Calculated properties

Q: What does r2SCAN give for Zr2PtSi2 (C2/m)?
A: The states at the Fermi level is 0.46 per eV per atom.